Computed values

r2SCAN run on PaRu3B2 (P6/mmm) finished: unit cell volume (6 atoms) = 78.18 Å³, volume per atom = 13.03 Å³
r2SCAN run on Ti8Hf3GdO23Cl (P1, #1) finished: volume of the unit cell (36 atoms) = 436.7 Å³
r2SCAN run on MgYIr4 (F-43m) finished: unit cell volume (24 atoms) = 411.0 Å³
r2SCAN run on RuHfN (Pm, #6) finished: cell volume V (Z = 4) = 159.3 Å³, volume per atom = 13.27 Å³
r2SCAN run on perovskite ScHoO3 finished: conventional cell volume (Z = 4) = 242.0 Å³
AM05 run on Sn3SiGe4 (Amm2, #38) finished: cell volume = 433.4 Å³, number of formula units Z = 2, volume per atom = 27.09 Å³
PBEsol run on Al2AsSb (P3m1, #156) finished: volume of the conventional unit cell (4 atoms) = 103.7 Å³
r2SCAN run on Cd2SrBaO2S2 (P3m1, #156) finished: cell volume = 182.0 Å³, number of atoms in the cell = 8
PBEsol run on ZrSrSb2 (R-3m, #166) finished: unit-cell volume (hexagonal axes, Z = 3) = 347.9 Å³, volume per atom = 28.99 Å³
PBE run on Au4KGe2 (I4/mcm, #140) finished: volume of the unit cell = 635.7 Å³, number of atoms in the cell = 28
r2SCAN run on MoZrN (P31m, #157) finished: unit cell volume = 124.0 Å³, number of formula units Z = 3
EAM (force field) run on AlCo2Ti2 (Immm, #71) (remark: doubtful: it relaxed to a cell whose proportions differ from the given one's by over 8%) finished: cell volume = 153.7 Å³, number of atoms in the cell = 10
r2SCAN+U+rVV10 run on NH4FePO4·H2O (Pc, #7) finished: volume of the unit cell = 236.0 Å³, number of atoms in the cell = 28
r2SCAN run on SnInTi6 (Pm-3, #200) finished: unit cell volume = 143.7 Å³, number of atoms in the cell = 8, volume per atom = 17.96 Å³
PBEsol run on YSH (P63/mmc) finished: cell volume V (Z = 2) = 87.49 Å³
r2SCAN run on FeRh2Ge (P4/mmm, #123) finished: unit cell volume = 54.20 Å³, number of atoms in the cell = 4